First-principles data

C₁₄H₁₆F₂O₂ [#2] was studied in DFT-HSE06, where its theoretical VBM–CBM gap equals 5.29 eV. Within DFT-HSE06, B incorporated on the Sn sublattice (BSn) in rutile SnO₂ is found to have an ε(3+/2+) − Ev of 0.63 eV, an Ec − ε(3+/2+) of 2.21 eV, an ε(2+/0) − Ev of 1.17 eV, an Ec − ε(2+/0) of 1.67 eV, an ε(0/−) − Ev of 1.44 eV and an Ec − ε(0/−) of 1.40 eV. Within DFT-r2SCAN, Nb₂Si [#140] is found to have a modulus of rigidity (G) of 107 GPa and a Young's modulus of 273 GPa. Within r2SCAN+rVV10, C₁₄H₁₆CuN₈O₁₀ [#2] is found to have a distance to the convex hull of 224 meV/atom, a cohesive energy (E_coh) of 4.84 eV/atom and a calculated density of 1.92 g/cc. Holes in Ba3Ga2HfO8 [P-3m1] was studied in r2SCAN with spin–orbit coupling (remark: The holes are so heavy that they may hop rather than move in bands, which the calculation assumes), where its Seebeck coefficient at 600 K and a carrier concentration of 1e+18 cm⁻³ equals 792 uV/K, its Seebeck coefficient at 600 K and a carrier concentration of 1e+19 cm⁻³ equals 593 uV/K, its Seebeck coefficient at 600 K and a carrier concentration of 1e+20 cm⁻³ equals 395 uV/K and its Seebeck coefficient at 600 K and a carrier concentration of 1e+21 cm⁻³ equals 198 uV/K. Within r2SCAN+U+rVV10, FeI₂ [#12] is found to have an effective mass of holes in the b direction of 0.55 mₑ, a hole effective mass at 14° from the a axis of 1.5 mₑ and a hole effective mass at 14° from the c* axis of 4.0 mₑ. Within r2SCAN with spin–orbit coupling, BiSbTe₃ [#160] (remark: The undoped crystal's own electrons and holes change the coefficient by 10 μV/K or more up to 10¹⁹ per cm³ at 300 K, up to 10²⁰ at 600 K and up to 10²⁰ at 900 K, and the second set's often at heavier doping and lower temperature too. Those values hang on the gap, and on giving electrons and holes the same relaxation time. r2SCAN usually makes a gap too narrow. HSE06 gives these bands a gap of 0.06 eV) is found to have a Seebeck coefficient S (undoped, DOS scattering, 300 K) of 50 uV/K, a Seebeck coefficient S (undoped, DOS scattering, 600 K) of -33 uV/K and a Seebeck coefficient S (undoped, DOS scattering, 900 K) of -57 uV/K. Within DFT-r2SCAN, La₄As₃Sb [#65] is found to have an electronic DOS in a window of about ±0.2 eV centered on the Fermi energy of 0.049 states/eV per atom. Within DFT-r2SCAN, TaSn₂ [#70] is found to have a density of states at the Fermi level of 0.51 per eV per atom. Bi12ZnO20 [I23] was studied in DFT-r2SCAN, where its occupation n_2p per O atom equals 5.0 and its centre of gravity of the occupied O 2p states with respect to the Fermi energy equals -2.33 eV. W₈Ru [#139] was studied in DFT-r2SCAN, where its density of states at the Fermi level equals 0.69 per eV per atom. IrSb [P63/mmc] was studied in DFT-r2SCAN, where its colour parameter L* equals 76, its a* equals 1, its colour coordinate b* equals 6 and its C* (CIELAB color) equals 6.